Simulation summary

compound; symmetry; case; functional; remark; result
Hg5Al2; I4/mmm; at 2.5 GPa; hybrid DFT (HSE06); -; calculated E_g 0.00 eV
TcBa2H7; Cm, no. 8; -; PBEsol+DMFT; -; "largest paramagnetic-state d-shell local moment at long times 0.000 μB; largest instantaneous d-shell moment m_inst 1.436 μB"
RuNb2B2; P4/mnc, no. 128; -; phonons alone in r²SCAN, at 300 K; -; r2SCAN electron mean free path at 300 K 2.8 nm
marcasite-type RuN2; -; -; MACE-MPA-0 (machine-learned potential); -; formation enthalpy 0.33 eV atom⁻¹
PdGe; P2_13, no. 198; 15 GPa; DFT-PBEsol; -; calculated E_g 0.00 eV
BiSn4In4; I4/mmm, no. 139; -; DFT (r2SCAN); -; "wavelength at the reflectance minimum 740 nm; reflectance at the dip 83 %"
a-ZnO-SiO2-Ga2O3 (molar ratio 59.5:32.4:8.1); -; -; r²SCAN+rVV10; a learned potential made the glass; "harmonic heat capacity at 500 K 0.663 J/g·K; harmonic heat capacity at 600 K 0.692 J/g·K"
Ca2MgGa6; P-3m1; -; DFT (r2SCAN); -; "Im ε_inter at ħω = 3 eV 16; Im ε_inter at ħω = 5 eV 4.4"
ScPdLaTe3; P2_1/m, no. 11; electron carriers; r²SCAN + spin-orbit coupling; The undoped crystal's own electrons and holes change the coefficient by 10 μV/K or more up to 10²⁰ per cm³ at 300 K, up to 10²⁰ at 600 K and up to 10²⁰ at 900 K, and the second set's often at heavier doping and lower temperature too. Those values hang on the overlap, and on giving electrons and holes the same relaxation time. r2SCAN can close a real gap. HSE06 gives these bands no gap; "maximum power factor divided by relaxation time at 300 K 2.7 ×10¹⁰ W/(m K² s); maximum power factor divided by relaxation time at 600 K 8.8 ×10¹⁰ W/(m K² s); maximum power factor divided by relaxation time at 900 K 15 ×10¹⁰ W/(m K² s)"
Ca3P3N7; P2/c, no. 13; -; DFT (r2SCAN); -; "elastic shear modulus 50.6 GPa; Young's modulus 131 GPa; Poisson coefficient 0.29; ρ 3.22 g/cm³; bulk modulus of elasticity 96.9 GPa; universal anisotropic index 3.0"
HgBaO2; R-3m, no. 166; T/K = 300; DFT (r2SCAN); -; "median mean free path of heat carriers 65 nm; median v_g of heat-carrying phonons 1.8 km/s; median relaxation time τ of the heat carriers 36 ps"
LuAlO3; Cmcm; -; DFT (r2SCAN); -; "average Bader charge of Lu 2.26 e; average Bader charge of Al 2.56 e; average Bader charge of O -1.61 e"
Ti2SrO5; Cmcm, no. 63; free holes; r²SCAN + spin-orbit coupling; -; "thermopower at 900 K for a doping level of 1e+18 cm⁻³ 754 μV K⁻¹; thermopower at 900 K for a doping level of 1e+19 cm⁻³ 556 μV K⁻¹; thermopower at 900 K for a doping level of 1e+20 cm⁻³ 358 μV K⁻¹; thermopower at 900 K for a doping level of 1e+21 cm⁻³ 171 μV K⁻¹"
In4Cu; I4/mmm, no. 139; -; DFT (r2SCAN); -; "ω_p 7.40 eV; root-mean-square Fermi velocity 12.4 ×10⁵ m/s; resistivity–mean free path product (ρλ) 11.5 ×10⁻¹⁶ Ω m²; ħω_p,min 6.45 eV; largest principal value of ω_p 7.83 eV; ρ × λ (best axis) 10.3 ×10⁻¹⁶ Ω m²"
Sb_Si at the CoSi2(110)/Si(110) interface; -; 1.59×10¹⁴/cm²; DFT (r2SCAN); "an idealized interface; this method failed its lab check"; "electron barrier height 0.21 eV; Φ_Bp 0.57 eV"
Pt2CoSc; I4/mmm, no. 139; -; DFT (r2SCAN); -; "ρ 13.50 g/cm³; energy above the lowest-energy combination of other phases 115 meV atom⁻¹; cohesive energy 5.83 eV atom⁻¹; DOS at the Fermi level 0.46 per eV per atom"